Simulation summary

formula	space group	case	theory	remark	result
YSnF7	P21/c	Sb on Sn's site	r2SCAN with HSE06 band edges	-	transition level ε(+/-) measured from the VBM 5.20 eV; transition level ε(+/-) measured down from the CBM 2.46 eV
gallium nitride	-	carbon–germanium defect pair (C(Ga)–Ge(Ga))	DFT-r2SCAN	at or just beyond a band edge in HSE06	transition level ε(+/0) measured from the VBM 2.70 eV
anatase (titanium dioxide)	-	bromine replacing oxygen (Br(O))	DD-RSH-CAM	further charges may be stable	transition level ε(+/0) measured from the VBM 4.10 eV
ordered Mg0.25Zn0.75Se	P-43m, #215	vacant selenium site (Va(Se))	DFT-HSE06	-	transition level ε(2+/0) measured from the VBM 1.59 eV; transition level ε(2+/0) measured down from the CBM 1.04 eV
copper beryllium tin selenide Cu2BeSnSe4	I-4, #82	nitrogen replacing selenium (N(Se))	r2SCAN with HSE06 band edges	-	transition level ε(0/-) measured from the VBM 0.06 eV; transition level ε(0/-) measured down from the CBM 1.14 eV
olivine-type Mg2GeS4	-	vacant germanium site (Va(Ge))	r2SCAN with HSE06 band edges	further charges may be stable	transition level ε(2+/+) measured from the VBM 1.38 eV; transition level ε(2+/+) measured down from the CBM 2.11 eV; transition level ε(+/0) measured from the VBM 1.64 eV; transition level ε(+/0) measured down from the CBM 1.86 eV; transition level ε(3-/4-) measured from the VBM 3.07 eV; transition level ε(3-/4-) measured down from the CBM 0.43 eV
SnTe3O8	Ia-3, #206	antimony replacing tin (Sb(Sn))	DFT-HSE06	-	transition level ε(+/-) measured from the VBM 3.49 eV; transition level ε(+/-) measured down from the CBM 1.16 eV
AgGeSbO5	C2/c, #15	tungsten replacing antimony (W(Sb))	r2SCAN with HSE06 band edges	further charges may be stable	transition level ε(+/0) measured from the VBM 2.06 eV; transition level ε(+/0) measured down from the CBM 0.04 eV